SnSi$_5$C$_3$Ge$_3$ (#156); PET-MAD-S 1.6 (machine-learned potential); unit-cell volume: 182.3 Å³; number of formula units Z: 1; volume per atom: 15.19 Å³
TeAsI (#156); r²SCAN+D3(BJ); volume of the conventional unit cell: 95.68 Å³; number of atoms in the cell: 3; volume per atom: 31.89 Å³
Ca3GaAsO3 (P63/mmc); r²SCAN+D4; volume of the conventional unit cell: 319.7 Å³; number of formula units Z: 2
TiRh$_2$Zn (#123); r2SCAN; volume of the unit cell (4 atoms): 55.20 Å³